Simulation summary

With DFT-r2SCAN, we obtain for CuAg12Au3 in P4/mmm an interband ε2 (3 eV) of 3.1 and an interband ε2 (5 eV) of 4.3.

With DFT-HSE06, we obtain for the vacancy–N complex (VO–NO) in rutile germanium dioxide (remark: N_O–v_O(+4) may not be converged; N_O(+5) can rearrange into a lower defect; N_O(+5) may not be converged; the host may rearrange around N_O(+5)) a binding energy (positive if they attract) (Fermi level at the valence band's top) of -1.03 eV.

With DFT-r2SCAN, we obtain for Sr2Co4GaSi3 in P4mm a volume of 16.9 Å³ per atom.

Calculations on Sr2Cu4ZnGe3 in P-4m2 with DFT-r2SCAN yield an electrons per atom (filled shells, Cu 3d) of 9.7, a band centre from the Fermi level (filled shells, Cu 3d) of -3.27 eV, an electrons per atom (filled shells, Zn 3d) of 10, a band centre from the Fermi level (filled shells, Zn 3d) of -7.57 eV, an electrons per atom (filled shells, Ge 4s) of 1.6 and a band centre from the Fermi level (filled shells, Ge 4s) of -8.58 eV.